DFT results

crystal	space group	functional	largest atomic moment [μB]	magnetisation [T]	size of the spin polarisation at Fermi level [%]	lead of parallel spins over the best other order [meV per magnetic atom]
cesium manganese sulfide CsMnS₂	I4̄2d	r2SCAN+rVV10	3.62	0.41	100	8